Compound  Symmetry  System  Method  Result
Y3CoGa3Sn2  P-62m  119Sn Mössbauer spectrum  r²SCAN  isomer shift against CaSnO3 or SnO2 (Sn) 1.87 mm/s; quadrupole splitting (Sn) 1.42 mm/s; field gradient Vzz (Sn) -17.1 ×10²¹ V/m²; field gradient's asymmetry (Sn) 0.00
ordered BaIn2.5Ga1.5  P-4m2  -  r²SCAN  volume 27.2 Å³/atom
Nb2AlC MAX phase  -  -  rev-vdW-DF2  density of states within about 0.4 eV of the Fermi level 0.362 states/eV per atom
La4Mn3Sb8  I-42m  -  r2SCAN+rVV10  bulk modulus 58 GPa